First-principles data

Formula, Symmetry, Functional, Calculated band gap with spin-orbit coupling [eV]
Au4AgBa2Sb3, No. 115, HSE06, 0.00
HfZrSnC, P63mc, r2SCAN, 0.00
CuPtNiMn, No. 216, r2SCAN, 0.00
BiSnAg4, No. 216, r2SCAN, 0.00
Al40Sc23BiO96, No. 21, HSE06, 4.66
InPt2Sc2, No. 71, r2SCAN, 0.00
AuSbTe, No. 14, r²SCAN+rVV10, 0.00
Bi3Ra4NaO12, No. 229, r2SCAN, 1.01